Within r²SCAN+rVV10, Tl2ScCl5 in Cmcm is found to have a V_zz(Tl) of -4.42 ×10²¹ V/m², an electric field gradient asymmetry η at the thallium nucleus of 0.27, a V_zz(Sc) of 3.92 ×10²¹ V/m², an electric field gradient asymmetry η at the scandium nucleus of 0.11, a Sc quadrupolar coupling constant C_Q (absolute value) of 20.9 MHz and a highest nuclear quadrupole resonance frequency of scandium of 4.47 MHz.
Within r2SCAN, Rb2YbNb2O7 in I4/mmm is found to have a V_zz(Rb) of 3.14 ×10²¹ V/m², an electric field gradient asymmetry η at the rubidium nucleus of 0.00, a Rb quadrupolar coupling constant C_Q (absolute value) of 10.1 MHz, a highest nuclear quadrupole resonance frequency of rubidium of 5.07 MHz, a V_zz(Nb) of -10.1 ×10²¹ V/m² and an electric field gradient asymmetry η at the niobium nucleus of 0.00.
Ba2SrNp3N8 in R3m was studied in r2SCAN, where its V_zz(Sr) equals 9.24 ×10²¹ V/m², its electric field gradient asymmetry η at the strontium nucleus equals 0.00, its Sr quadrupolar coupling constant C_Q (absolute value) equals 68.2 MHz and its highest nuclear quadrupole resonance frequency of strontium equals 11.4 MHz.
NbBi2 in I4/mcm was studied in r²SCAN+rVV10, where its V_zz(Nb) equals -5.69 ×10²¹ V/m², its electric field gradient asymmetry η at the niobium nucleus equals 0.00, its Nb quadrupolar coupling constant C_Q (absolute value) equals 44.0 MHz, its highest nuclear quadrupole resonance frequency of niobium equals 7.33 MHz, its V_zz(Bi) equals -30.9 ×10²¹ V/m² and its electric field gradient asymmetry η at the bismuth nucleus equals 0.41.
Within r2SCAN, RuAgSn4 in I4/mcm is found to have a V_zz(Ru) of 1.38 ×10²¹ V/m², an electric field gradient asymmetry η at the ruthenium nucleus of 0.00, a Ru quadrupolar coupling constant C_Q (absolute value) of 15.4 MHz, a highest nuclear quadrupole resonance frequency of ruthenium of 4.61 MHz, a V_zz(Ag) of -9.97 ×10²¹ V/m² and an electric field gradient asymmetry η at the silver nucleus of 0.00.
Within r2SCAN, PdPtGe2 in P-3m1 is found to have a V_zz(Pd) of -6.36 ×10²¹ V/m², an electric field gradient asymmetry η at the palladium nucleus of 0.00, a Pd quadrupolar coupling constant C_Q (absolute value) of 101 MHz, a highest nuclear quadrupole resonance frequency of palladium of 30.4 MHz, a V_zz(Ge) of 3.55 ×10²¹ V/m² and an electric field gradient asymmetry η at the germanium nucleus of 0.01.
Within r²SCAN+rVV10, C11H11ClFeSi in Cc is found to have a V_zz(Fe) of 9.72 ×10²¹ V/m², an electric field gradient asymmetry η at the iron nucleus of 0.16, a V_zz(Si) of 6.70 ×10²¹ V/m², an electric field gradient asymmetry η at the silicon nucleus of 0.62, a V_zz(Cl) of 17.4 ×10²¹ V/m² and an electric field gradient asymmetry η at the chlorine nucleus of 0.03.
Within r2SCAN, Sc4RhAg3 in P4/mmm is found to have a V_zz(Rh) of -0.76 ×10²¹ V/m² and an electric field gradient asymmetry η at the rhodium nucleus of 0.00.